Simulation summary

formula & space group & theory & result \\
\hline
YGe2TaO8 & I-4m2 & PBEsol & C13 131.6 GPa; C33 452.5 GPa; C44 78.60 GPa; VRH Poisson's ratio 0.315; polycrystalline longitudinal sound velocity 6.998 km s⁻¹; shear sound speed (polycrystalline) 3.634 km s⁻¹ \\
IrCrHf₂ & No. 123 & r2SCAN & C13 120.3 GPa; C33 290.1 GPa; C44 92.06 GPa; largest local spin magnetic moment μ_spin 1.690 μB; VRH Poisson's ratio 0.315; polycrystalline longitudinal sound velocity 4.292 km s⁻¹ \\